formula & space group & method & result & experiment \\
\hline
MnFe$_{3}$Ni$_{6}$ & P2$_{1}$/m, no. 11 & r2SCAN & volume magnetization μ$_{0M}$ 1.72 T; degree of spin polarisation at the Fermi energy -47 % & - \\
orthorhombic Fe$_{3}$B & - & r2SCAN & volume magnetization μ$_{0M}$ 2.09 T; degree of spin polarisation at the Fermi energy -32 % & Fe3B (phase not stated): saturation magnetisation = 1.608 T \\
Mn$_{3}$Pd$_{4}$Ag & Pmmm, no. 47 & r2SCAN & volume magnetization μ$_{0M}$ 0.45 T; degree of spin polarisation at the Fermi energy 11 % & - \\
VTeS$_{2}$ & P2/m, no. 10 & r2SCAN+rVV10 & volume magnetization μ$_{0M}$ 0.10 T; degree of spin polarisation at the Fermi energy 9 % & - \\
Co$_{2}$IrGa & F$\bar{4}$3m, no. 216 & r2SCAN & volume magnetization μ$_{0M}$ 0.90 T & - \\
CsCuNiF$_{5}$ & Imma, no. 74 & r2SCAN+U & volume magnetization μ$_{0M}$ 0.094 T & - \\
Zr$_{2}$V$_{3}$Mn & R$\bar{3}$m, no. 166 & r2SCAN & volume magnetization μ$_{0M}$ 0.20 T; degree of spin polarisation at the Fermi energy -53 % & - \\
Sc$_{3}$GaAl & Cmcm, no. 63 & r2SCAN & volume magnetization μ$_{0M}$ 0.16 T; degree of spin polarisation at the Fermi energy -4 % & - \\
K$_{2}$U$_{2}$HfSe$_{6}$ & C2/m, no. 12 & r2SCAN+rVV10 & volume magnetization μ$_{0M}$ 0.21 T; degree of spin polarisation at the Fermi energy 100 % & - \\
Na3YTi2Te6 & C2/m & r2SCAN+rVV10 & volume magnetization μ$_{0M}$ 0.069 T; degree of spin polarisation at the Fermi energy 100 % & - \\
MnCoAs & Pnma, no. 62 & r2SCAN & volume magnetization μ$_{0M}$ 0.90 T; degree of spin polarisation at the Fermi energy -7 % & - \\
Fe$_{6}$Zn$_{2}$B & Fm$\bar{3}$m, no. 225 & r2SCAN & volume magnetization μ$_{0M}$ 1.62 T; degree of spin polarisation at the Fermi energy 17 % & - \\